When an IrCoPtAl(110) slab [P4mm] (film thickness 7.8 Å) is calculated with PBEsol+DMFT, the electronic heat capacity coefficient is 67.32 mJ/(mol K²).
We ran PBEsol+DMFT on ruthenium monoaluminide (RuAl) [P2/m] and found that its electronic heat capacity coefficient is 4.710 mJ/(mol K²).
When Mn2Fe2Co3 [Imm2] is calculated with PBEsol+DMFT, the electronic heat capacity coefficient is 55.216 mJ/(mol K²).
We ran PBEsol+DMFT on a CaRuAsF(100) slab [P4/nmm] (film thickness 12.1 Å) and found that its electronic heat capacity coefficient is 4.192 mJ/(mol K²).